AM05 gives PdAg2Cu3Sn6 (P3m1) a unit-cell volume of 237.6 Å³ and a number of atoms in the cell of 12.
PBEsol gives Ti4CoCu8Al3 (P4/mmm) a unit-cell volume (16 atoms) of 209.8 Å³.
r2SCAN predicts that Hf3Ta3N (Fd-3m) has a unit-cell volume of 1961 Å³ and a number of formula units Z of 16.
r2SCAN predicts that Ba2Sr2BeO5 (P-1) has a unit-cell volume of 358.8 Å³ and a number of formula units Z of 2.
r²SCAN+D3(BJ)-ATM gives SrCa5S6 (C2/m) a unit-cell volume (Z = 2) of 564.1 Å³.
PBE gives NbZrP (Pnma) a unit-cell volume of 210.3 Å³ and a number of atoms in the cell of 12.
MACE-MPA-0 (machine-learned potential) gives ordered ZrGe0.5Si0.5O4 (Cmmm) a unit-cell volume of 264.7 Å³, a number of atoms in the cell of 24 and a volume per atom of 11.03 Å³.
revTPSS gives TiNbAl6 (P4/mmm) a unit-cell volume of 125.1 Å³ and a number of formula units Z of 1.